First-principles data

Within r²SCAN, tetragonal Y2Pd3AgGe4 (space group P-4m2, #115) is found to have a distance to the convex hull of 54 meV/atom, a cohesive energy (E_coh) of 4.58 eV atom⁻¹, a Fermi-level density of states of 0.38 per eV per atom, a Sommerfeld constant without mass enhancement of 9.0 mJ/(mol K²) and a density ρ of 7.97 g/cc.
Within r²SCAN, orthorhombic ScPdGa2 (space group Cmcm, #63) is found to have a distance to the convex hull of 0.0 meV/atom, a cohesive energy (E_coh) of 4.24 eV atom⁻¹, a Fermi-level density of states of 0.40 per eV per atom, a Sommerfeld constant without mass enhancement of 3.76 mJ/(mol K²) and a density ρ of 7.19 g/cc.
orthorhombic Cr2MnAl (space group Immm, #71) was studied in r²SCAN, where its distance to the convex hull equals 45 meV/atom, its cohesive energy (E_coh) equals 3.57 eV atom⁻¹, its Fermi-level density of states equals 0.67 per eV per atom, its Sommerfeld constant without mass enhancement equals 6.36 mJ/(mol K²) and its density ρ equals 5.55 g/cc.
Within r²SCAN, orthorhombic YZn3 (space group Cmcm, #63) is found to have a distance to the convex hull of 54 meV/atom, a cohesive energy (E_coh) of 2.49 eV atom⁻¹, a Fermi-level density of states of 0.43 per eV per atom, a Sommerfeld constant without mass enhancement of 4.08 mJ/(mol K²) and a density ρ of 6.44 g/cc.